Simulation summary

Formula & Symmetry & System & Method & Hole mobility from full matrix elements, along the best axis [cm²/(V s)] & Weighted hole mobility, the mobility times the density-of-states mass to the power 3/2 [cm²/(V s)] & Momentum relaxation time of holes [fs] & Size of the Seebeck coefficient with 10¹⁸ holes per cm³, by that model [μV/K] & Holes' density-of-states mass on HSE06's bands [mₑ] \\
\hline
Br5Ca4Sb & #65 & carriers: holes & PBEsol, with HSE06's band energies & 27 & 25 & 6 & 480 & 1.39 \\